DFT results

| formula | space group | case | functional | remark | result |
|---|---|---|---|---|---|
| Ca3 S2 Se1 | P-3m1, trigonal | evaluated at temperature T = 300 K | DFT (r2SCAN) | - | cutoff frequency for 50% of the phonon heat transport 95 cm-1; cutoff frequency for 90% of the phonon heat transport 179 cm-1 |
| O4 Tl2 W1 | P-3m1, trigonal | - | DFT (r2SCAN) | elastically unstable | elastic tensor component C<sub>11</sub> 29.3 GPa; elastic tensor component C<sub>12</sub> 30.3 GPa; elastic tensor component C<sub>13</sub> 21.4 GPa; elastic tensor component C<sub>33</sub> 46.1 GPa; elastic tensor component C<sub>44</sub> 1.9 GPa; elastic tensor component C<sub>14</sub> 9.2 GPa |
| O9 Sb3 Y1 | P2<sub>1</sub>/m, monoclinic | - | DFT (r2SCAN) | - | O 2p electron count per atom (filled states) 5.0; VBM-referenced center of mass of the occupied O 2p partial DOS -2.65 eV |
| Ga1 Na1 Te2 | I-42d, tetragonal | - | HSE06+D3 | - | theoretical band-gap energy 2.40 eV |
| Li1 Nb3 O8 | P2<sub>1</sub>/c, monoclinic | evaluated at temperature T = 300 K | DFT (r2SCAN) | - | lattice component of thermal conductivity (κ<sub>l</sub>) 2.7 W/mK; isotopically pure lattice thermal conductivity 2.7 W/mK; lattice thermal conductivity at a grain size of 100 nm 2.2 W/mK; thermal diffusivity due to phonons 1.0 mm²/s; isochoric heat capacity per unit volume 2.71 MJ/(m³ K); mode-heat-capacity-weighted average anharmonic linewidth as a percentage of frequency 3.5 |
| glassy (SnO<sub>2</sub>)<sub>0.76</sub>(MgO)<sub>0.24</sub> | - | - | r2SCAN+rVV10 | a learned potential made the glass | mean Born charge of Mg 2.16 e; mean Born charge of O -2.03 e; mean Born charge of Sn 4.02 e |
| ordered Ge<sub>0.5</sub>Si<sub>0.5</sub>O<sub>2</sub> | P-42<sub>1</sub>m, tetragonal | V<sub>O</sub> (q = 0) (next to 1 Ge and 2 Si), 24 atoms per supercell, pure elements as reference | DFT (r2SCAN) | - | formation energy E<sub>f</sub> 5.59 eV |
| C1 Hf2 | Pnma, orthorhombic | - | DFT (r2SCAN) | - | mean ε2 over 800–2500 nm (interband only, no Drude term) 27 |
| Co9 Cu3 O16 | C222, orthorhombic | - | r2SCAN+U | - | hull distance 17 meV per atom; theoretical density 6.25 g/cm^3 |
| D022 TaNi<sub>3</sub> | I4/mmm, tetragonal | (112) slab | RPBE | - | O adsorption energy (RPBE) -0.906 eV; adsorption energy of OOH calculated with the RPBE functional 2.46 eV; E<sub>ads</sub>(O) − E<sub>ads</sub>(OOH) (RPBE) -3.37 eV |
| Co1 Pd1 Rh1 S4 | Imma, orthorhombic | - | DFT (r2SCAN) | - | d<sub>NN</sub>(Co–S) 2.26 angstrom; d<sub>NN</sub>(Pd–S) 2.33 angstrom; d<sub>NN</sub>(Rh–S) 2.35 angstrom |
| Au2 N1 Sr8 | C2/m, monoclinic | - | r2SCAN+rVV10 | - | net μ<sub>spin</sub> (SOC) 0.85 μB per formula unit |
| La3 Mg1 | C2/m, monoclinic | - | DFT (r2SCAN) | - | worst-axis resistivity scaling figure of merit ρ<sub>0</sub> × λ 26.1 ×10⁻¹⁶ Ω m² |
| Sr2Ni2AsP | P-6m2 | - | DFT (r2SCAN) | - | unscreened free-carrier plasma energy ħω_p 4.23 eV; minimum unscreened ħω_p over polarizations 0.63 eV; lowest plasmon frequency 14.12 eV; total solar absorptance of an opaque surface 49 %; hyperbolic bandwidth 0.92 eV |
| polar orthorhombic ZrO<sub>2</sub> | - | Cl<sub>O</sub>, 4a position with (x, y, z) = (0.13, 0.43, 0.36) | hybrid DFT (HSE06) | further charges may be stable | ZPL for capture of a valence-band hole (initial charge state 0) 4.96 eV; lattice relaxation energy for hole capture by the 0 charge state 0.77 eV; mean phonon energy E<sub>ph</sub> for capture of a hole by the 0 charge state 68 meV; lower-bound Huang-Rhys factor for capture of a hole by the defect with charge 0 11.3; classical activation energy for non-radiative capture of a hole by the defect with charge 0 5.72 eV; free-to-bound emission peak (radiative hole capture, initial q = 0) 4.19 eV |
| C18H17ClFNOS | P21 | - | r2SCAN+rVV10 | - | average volume per atom 10.0 Å3/atom |
| Co1 Cu2 O3 | Pmmn, orthorhombic | - | r2SCAN+U | - | magnetic moment per atom 0.00 μB/atom |
| Pt1 S1 | P4<sub>2</sub>/mmc, tetragonal | - | r2SCAN + spin-orbit coupling | The undoped crystal's own electrons and holes change the coefficient by 10 μV/K or more up to 10¹⁸ per cm³ at 600 K and up to 10¹⁹ at 900 K, and the second set's often at heavier doping and lower temperature too. Those values, of which some even have their sign reversed, hang on the gap, and on giving electrons and holes the same relaxation time. r2SCAN usually makes a gap too narrow. HSE06 gives these bands a gap of 1.48 eV | n<sub>i</sub>(600 K) 1.3e+17 cm^-3; n<sub>i</sub>(900 K) 2.8e+18 cm^-3 |
| Ba(OH)I·4H<sub>2</sub>O | P-1, triclinic | - | r2SCAN+rVV10 | - | elastic tensor component C<sub>24</sub> 0.4 GPa; elastic tensor component C<sub>25</sub> 1.2 GPa; elastic tensor component C<sub>26</sub> -1.1 GPa; elastic tensor component C<sub>34</sub> 0.7 GPa; elastic tensor component C<sub>35</sub> 2.2 GPa; elastic tensor component C<sub>36</sub> -1.7 GPa |
| Mo1 Pt1 V2 | P4/mmm, tetragonal | - | DFT (r2SCAN) | - | magnetic moment per atom 0.45 μB/atom |
| MgIr2Zn3Si2 | P3m1 | - | DFT (r2SCAN) | - | density of states at the Fermi energy 0.16 per eV per atom |
| Mg1 Nb2 Ru3 | P-3m1, trigonal | - | DFT (r2SCAN) | - | incompressibility 221 GPa |
| Cs1 H1 O5 Si2 | Pnma, orthorhombic | (010) slab, terminated by a half layer of O over a half layer of H, a half layer of O, Si, CsO, Si, 2 O, H, 2 O and Si, from the bulk band edges | DFT (r2SCAN) | - | surface ionization potential (IP) 6.79 eV |
| Ge1 Mg1 Pd4 Zn2 | P4/mmm, tetragonal | - | DFT (r2SCAN) | - | unscreened free-carrier plasma energy ħω_p 6.71 eV; minimum unscreened ħω_p over polarizations 6.39 eV; lowest plasmon frequency 16.11 eV; localized surface plasmon resonance quality factor −ε<sub>1</sub>/ε<sub>2</sub> at 633 nm 1.1; total solar absorptance of an opaque surface 29 %; daylight transmission at 10 nm thickness 48 % |
| Fm-3m NiSi2(110) on Fm-3m PbSe(110) | - | - | r2SCAN+rVV10 | - | d<sub>min</sub> (film–substrate) 2.44 angstrom |
| Al2 Fe1 Rh4 Sc1 | P4/mmm, tetragonal | - | DFT (r2SCAN) | - | Al 3p electron count per atom (filled states) 2.2; normalized first moment of the occupied Al 3p projected density of states about E<sub>F</sub> -3.86 eV |
| Ba1 Ir1 O8 V2 | P-3, trigonal | - | DFT (r2SCAN) | - | hull distance 59 meV per atom; cohesion energy 5.75 eV per atom; theoretical density 5.26 g/cm^3; heat of formation with spin-orbit effects included -2.326 eV per atom |
| Cl10 La6 Os1 | P-1, triclinic | - | r2SCAN+rVV10 shifted to the HSE06 gap | - | theoretical absorption onset relative to the band gap 0.09 eV; direct-transition absorption onset at α = 10 × 10⁴ cm⁻¹ 0.85 eV; absorption coefficient at 589 nm from direct transitions 15 per μm; theoretical maximum power conversion efficiency of a 0.5 μm thick solar cell from direct absorption 18.4 % |
| B2 Ba1 Ga2 O7 | R32, rhombohedral | - | DFT (r2SCAN) | - | conduction-band effective mass 0.57 m₀ |
| Cr1 Cs1 Li1 O4 | P2<sub>1</sub>/c, monoclinic | - | DFT (r2SCAN) | - | elastic tensor component C<sub>44</sub> 16.0 GPa; elastic tensor component C<sub>55</sub> 12.2 GPa; elastic tensor component C<sub>66</sub> 7.3 GPa; elastic tensor component C<sub>15</sub> -4.5 GPa; elastic tensor component C<sub>25</sub> 0.5 GPa; elastic tensor component C<sub>35</sub> -0.3 GPa |
| Cu1 Y1 Zn1 | Pnma, orthorhombic | - | DFT (r2SCAN) | - | worst-axis resistivity scaling figure of merit ρ<sub>0</sub> × λ 22.7 ×10⁻¹⁶ Ω m² |
| F1 O1 Sm1 | R-3m, rhombohedral | F<sub>i</sub>, in the growth environment that most promotes this defect | r2SCAN with HSE06 band edges | - | midgap formation energy 0.14 eV |